{"compound": "Ba2SrAlO", "space_group": "P4/mmm", "method": "MACE-MPA-0 (machine-learned potential)", "cell volume per atom [Å³ per atom]": 31.4}
{"compound": "Au2Ag8InSn", "space_group": "Cm", "method": "PET-OMat-S (machine-learned potential)", "cell volume per atom [Å³ per atom]": 18.9}
{"compound": "BaMgCu2P2", "space_group": "P-3m1", "method": "SevenNet-0 (machine-learned potential)", "cell volume per atom [Å³ per atom]": 19.1}
{"compound": "La2Pt2O5", "space_group": "P42/m", "method": "r²SCAN", "cell volume per atom [Å³ per atom]": 14.2}